Computed values

When tetragonal PrCoGe (P4/nmm, No. 129) is calculated with r2SCAN, the elastic constant (C11) is 151 GPa, the elastic constant (C12) is 20.6 GPa, the elastic constant (C13) is 48.0 GPa, the elastic constant (C33) is 114 GPa, the elastic constant (C44) is 29.7 GPa and the elastic constant (C66) is 65.6 GPa.

We ran r2SCAN on tetragonal Ti4CuSe8 (I-4m2, No. 119) and found that its lattice constant a is 7.369 Å and its lattice constant c is 10.42 Å.

We ran r2SCAN on Sc3Zr7W2N12 (C2/m) and found that its magnetic moment is 0.00 μB per atom.

We ran r2SCAN on CaScMg6 (P-6m2) and found that its absorption of a small sphere in water (400 to 700 nm) is 20 μm²/μm³ and its absorption of a small sphere in water (700 to 1350 nm) is 4.3 μm²/μm³.

We ran r²SCAN with HSE06 band edges on Ho on Cu's site in CuAlTeS (Cc) and found that its unpaired electrons outside 4f shells (charge +2) is 0.00, its unpaired electrons outside 4f shells (charge +1) is 1, its unpaired electrons outside 4f shells (charge 0) is 0.00 and its unpaired electrons outside 4f shells (charge -2) is 0.00.

When MoTe2 (P-6m2) is calculated with r²SCAN+rVV10 (remark: elastically unstable), the elastic constant (C11) is 116 GPa, the elastic constant (C12) is 27.7 GPa, the elastic constant (C13) is 5.2 GPa, the elastic constant (C33) is 31.4 GPa and the elastic constant (C44) is -7.1 GPa.

When tetragonal Zr2GeSiTe2 (P-4m2, No. 115) is calculated with r²SCAN+rVV10, the interband ε2 (0.5 eV) is 53, the interband ε2 (0.75 eV) is 19, the interband ε2 (1 eV) is 9.5, the interband ε2 (1.25 eV) is 9.7, the interband ε2 (1.5 eV) is 9.2 and the interband ε2 (2 eV) is 9.9.

When orthorhombic ZrNAt (Pmmn, No. 59) is calculated with rev-vdW-DF2, the electron effective mass is 0.38 electron masses.

We ran LDA on monoclinic Al4SiO8 (C2/m, No. 12) (remark: doubtful: it includes the strain energy of another functional's geometry) and found that its formation energy is -3.36 eV per atom.

When tetragonal Ca2Ge2Sb (P4/mbm, No. 127) is calculated with r²SCAN+rVV10, the resistivity times mean free path along worst axis is 34.6 ×10⁻¹⁶ Ω m².

When monoclinic AuPb (P2_1/m, No. 11) is calculated with PBEsol (remark: doubtful), the mean Fermi velocity is 9.528 10⁵ m/s.

We ran r2SCAN on orthorhombic ScPd5Au6 (Immm, No. 71) and found that its resistivity times mean free path along worst axis is 13.4 ×10⁻¹⁶ Ω m².

When orthorhombic LaFeAl4 (Pmma, No. 51) is calculated with HSE06, the calculated band gap is 0.00 eV.

When trigonal GeSb4S7 (P-3m1, No. 164) is calculated with r²SCAN with spin–orbit coupling, the r2SCAN gap with the coupling is 0.51 eV.

We ran r2SCAN on SrNiRhSn2 (P4/nmm) and found that its plasma frequency is 3.92 eV, its rms Fermi velocity is 5.42 ×10⁵ m/s, its resistivity times mean free path is 18.2 ×10⁻¹⁶ Ω m², its lowest plasma frequency is 3.36 eV, its highest plasma frequency is 4.17 eV and its resistivity times mean free path along best axis is 15.5 ×10⁻¹⁶ Ω m².

When La in Cu at 650 K is calculated with r2SCAN, the free energy of segregation to grain boundaries is -1.90 eV, the segregation energy at the deepest site is -2.42 eV and the volume added per dissolved atom is 22.4 Å³.